First-principles data

crystal & symmetry & system & experimental value & method & remark & result \\
\hline
Cd2PdNpO6 & C2/m & - & - & r²SCAN & - & net magnetization 0.1 μ_B/atom \\
Ni2PdGe2 & Pm, No. 6 & - & - & r²SCAN & - & reflectance (λ = 450 nm) 48 %; reflectance (λ = 550 nm) 53 %; reflectance (λ = 633 nm) 56 %; reflectance (λ = 650 nm) 56 % \\
AgAlGeS4 & I-4, No. 82 & at a temperature of 600 K & - & r²SCAN & - & cubic anharmonic force as a percentage of the harmonic force at classical thermal displacements 26; percentage share of four-phonon interactions in the scattering of heat-conducting phonons 30; percentage of lattice thermal conductivity from wave-like tunnelling 17 \\
Si0.94B0.06O0.343N1.085 glass & - & - & - & r2SCAN+rVV10 & a learned potential made the glass & gravimetric density 2.884 g cm⁻³; elastic modulus 212.906 GPa; average coordination number of the cations 3.952; avg. bond length 1.707 Å; formation energy -1.435 eV/atom \\
Na5CoO2S & P4/mmm, No. 123 & - & - & r²SCAN & - & antiferromagnetic ordering temperature 11 K; T_MFA 30 K; ΘCW -39 K; width of the magnon spectrum 7.8 meV; max. magnon speed 3.8 km s⁻¹ \\
CaAu6Zn6 & Immm & - & - & r²SCAN & - & bulk resistivity times mean free path along the axis where the product is largest 14.8 ×10⁻¹⁶ Ω m² \\
HRhS2 & Pmn21, No. 31 & nanosheet, number of layers: 2 & - & LDA & - & cleavage energy Ecl 0.4 J m-2 \\
Mg2GaSbN4 & Pmn21, No. 31 & at a temperature of 300 K & - & r²SCAN & - & lattice thermal conductivity along the a axis within a single 100 nm grain 28 W/m·K; κL ∥ b (within one 100 nm grain) 12 W/m·K; κL along c in a single 100 nm grain 20 W/m·K \\
La2PbSe & I41/amd & - & - & r2SCAN+rVV10 & - & real part ε1 of the complex permittivity for 633 nm light 4.9; imaginary relative permittivity (2nk) at 633 nm 9.1 \\
monazite-type BiAsO4 & - & point defect Sn_Bi, in the growth regime where the defect forms most readily & - & r2SCAN with HSE06 band edges & - & defect formation enthalpy with the Fermi energy at midgap 1.68 eV \\
NaCa2Al4(CO3)4(OH)8Cl & P4/nmm, No. 129 & - & density = 2.51 g/cm³ (tunisite, measured specific gravity) & r2SCAN+rVV10 & - & shear modulus μ 36.6 GPa; Young's modulus E 95.0 GPa; ν 0.30; volumetric mass density 2.55 g cm⁻³; bulk modulus (K) 78.1 GPa; universal elastic anisotropy index 0.13 \\
ZnGaAlF6 & P312, No. 149 & - & - & r²SCAN & - & Al–F nearest-neighbor distance 1.82 Å; Zn–F nearest-neighbor distance 2.03 Å; Ga–F nearest-neighbor distance 2.62 Å \\
Y2B2O & R-3m, No. 166 & partner: Mg(0001) & - & r²SCAN & - & adhesion work on the Mg(0001) surface (r2SCAN meta-GGA) 1.71 J m-2 \\
SrNi2F8 & C2, No. 5 & - & - & r2SCAN+U & - & average second-order on-site IFC of Sr atoms 84 N/m; average second-order on-site IFC of Ni atoms 495 N/m; average second-order on-site IFC of F atoms 141 N/m \\
Cu3NiSe4 & P-43m & - & - & r²SCAN & - & intraband plasma frequency 2.95 eV; root mean square (RMS) electron velocity on the Fermi surface 2.84 ×10⁵ m/s; product of electrical resistivity ρ and carrier mean free path λ 17.6 ×10⁻¹⁶ Ω m² \\
NdAlO3(10-14) on Si3Ge(112) [diamond structure (110)] & - & - & - & r2SCAN+rVV10 & - & ideal work of separation 1.87 J m-2; minimum distance across the interface d_min 1.75 Å; interface dipole potential step ΔV -1.72 eV \\
CaSn2O5 & Cmcm, No. 63 & (1 0 0)-oriented surface & - & r²SCAN & - & E_surf 0.8 J m-2 \\
Mn2FeGa & F-43m, No. 216 & (1 1 0)-oriented surface, 6.0 Å thin film & - & PBEsol & doubtful & mean nearest-neighbor separation 2.380 Å; film thickness t from the outermost nuclear positions 4.448 Å; shortest nearest-neighbor distance 2.329 Å \\
Ga4BiAs3 & Amm2, No. 38 & - & - & r2SCAN+rVV10 & - & thermal pressure coefficient along the a axis at 300 K 1.2 MPa/K; b-axis thermal pressure coefficient at 300 K 1.3 MPa/K; thermal pressure slope ∂Pth/∂T along c at 300 K 1.3 MPa/K \\
Ca3Tl & Fm-3m, No. 225 & - & - & r²SCAN & - & shear modulus μ 12.9 GPa; Young's modulus E 32.7 GPa; ν 0.27; volumetric mass density 4.13 g cm⁻³; bulk modulus (K) 24.0 GPa; universal elastic anisotropy index 2.5 \\
LiEuPSe4 & Ama2, No. 40 & - & - & r2SCAN+rVV10 & - & C11 65.3 GPa; C12 19.7 GPa; C13 20.8 GPa; C22 59.3 GPa; C23 17.4 GPa; C33 37.4 GPa \\
PtBe12 & I4/mmm, No. 139 & - & - & r²SCAN & - & absorption cross section per unit volume of a small sphere in water from 400 to 700 nm 11 μm²/μm³; absorption cross section per unit volume of a small sphere in water from 700 to 1350 nm 5.7 μm²/μm³ \\
YCoRuP2 & I-4m2, No. 119 & - & - & r²SCAN & - & unscreened Drude ħω_p 3.96 eV; lowest of the three principal unscreened plasma energies 3.41 eV; first (lowest) plasmon energy 19.63 eV; total solar absorptance of an opaque surface 46 %; visible transmittance T_vis at a film thickness of 10 nm 25 %; width of the hyperbolic region 0.00 eV \\
BaYPd10 & Pmmm, No. 47 & - & - & r²SCAN & - & ε2^inter(3 eV) 11; ε2^inter(5 eV) 5.7 \\
Ni(111) on Bi2O3(−101) (bismite structure) & - & - & - & r2SCAN+rVV10 & - & separation between the metal and substrate slabs 2.06 Å \\
Ti2Rh2SbAs & Pm & P on As's site, site 1a at 0.25 0 0.24, in the growth that favours it most & - & r2SCAN with HSE06 band edges & - & energy of formation for net charge 0 with the electron chemical potential at the VBM 0.58 eV \\
Cu2ZnGeSe2S2 & Fmm2 & - & - & r²SCAN & - & largest phonon frequency in the Brillouin zone 355 cm-1; highest zone-centre LO frequency 351 cm-1; mean vibrational frequency 181 cm-1; θD (from mean phonon frequency) 347 K; maximum phonon gap width Δω_max 17 cm-1; ZPE 33.6 meV per atom \\
In5Ga2P3As4 & R3m & - & - & HSE06 & doubtful: it includes the strain energy of another functional's geometry & E_f -0.4 eV/atom \\
GaZr4N3 & P63/mmc & interstitial N & - & r²SCAN & - & N–host binding energy for a single guest atom 0.66 eV; ΔV on adding one N atom 3.9 Å^3; change in the cell's net magnetic moment due to a single nitrogen interstitial 0.00 Bohr magnetons \\
Hf2Co3Ir & R-3m & - & - & r²SCAN & - & unsigned on-site spin magnetic moment (Hf, w/ SOC) 0.17 Bohr magnetons; unsigned on-site spin magnetic moment (Co, w/ SOC) 1.64 Bohr magnetons; total spin magnetic moment with spin-orbit coupling 4.03 μB per formula unit \\
HgCr2O4 & Fd-3m, No. 227 & - & - & r2SCAN+U & - & ratio of bulk modulus to shear modulus 3.48; longitudinal elastic wave velocity (vl) 5.78 km s⁻¹; transverse acoustic velocity 2.64 km s⁻¹; mean sound velocity vm 2.97 km s⁻¹; Debye temperature TD 389 K; lower limit of lattice thermal conductivity 1.2 W/m·K \\
m-HfO2 & - & V_O-Mg_Hf pair & - & r²SCAN & at or just beyond a band edge in HSE06 & (2-/3-) triple acceptor level above the valence band 4.92 eV \\